{"compound": "rhombohedral Be₃MgSeTe₃", "space_group": "#160", "system": "-2.4% uniaxial deformation along [0001], cell otherwise fixed", "method": "GFN1-xTB (tight binding)", "strain energy [meV atom⁻¹]": 7.376, "uniaxial tensile stress (negative in compression) [GPa]": -4.631}
{"compound": "y-O₇Si₂Y₂", "system": "+1% biaxial strain in (010), no Poisson relaxation", "method": "PBEsol", "strain energy [meV atom⁻¹]": 1.561, "mean in-plane stress σ∥ (positive = tensile) [GPa]": 2.341}
{"compound": "tetragonal F₁₄N₂Pd", "space_group": "#87", "system": "+3% biaxial strain parallel to (001)", "method": "LDA", "strain energy [meV atom⁻¹]": 1.854, "mean in-plane stress σ∥ (positive = tensile) [GPa]": 1.014}
{"compound": "tetragonal Cu₂GeTe₄Zn", "space_group": "#121", "system": "+1% biaxial strain parallel to (110)", "method": "PBEsol", "strain energy [meV atom⁻¹]": 1.294, "mean in-plane stress σ∥ (positive = tensile) [GPa]": 0.971}
{"compound": "trigonal AsIn₆N₄P", "space_group": "#156", "system": "-1% biaxial strain parallel to (0001)", "method": "r2SCAN", "remark": "doubtful", "strain energy [meV atom⁻¹]": 2.397}
{"compound": "PbSnSSe", "space_group": "R3m", "system": "+2.4% biaxial strain in the (0001) plane, other dimensions held", "method": "HSE06", "remark": "doubtful: a control may not isolate what it is meant to, or may not be quite as described", "strain energy [meV atom⁻¹]": 9.969, "mean in-plane stress σ∥ (positive = tensile) [GPa]": 2.439}
{"compound": "SrZnBiF", "space_group": "P4/nmm", "system": "+1% biaxial strain in the (001) plane", "method": "Hartree-Fock", "strain energy [meV atom⁻¹]": 1.739, "mean in-plane stress σ∥ (positive = tensile) [GPa]": 1.022}
{"compound": "rhombohedral CdGaSSb", "space_group": "#160", "system": "+3% biaxial strain parallel to (112̄0)", "method": "PBEsol", "strain energy [meV atom⁻¹]": 14.79, "mean in-plane stress σ∥ (positive = tensile) [GPa]": 3.036}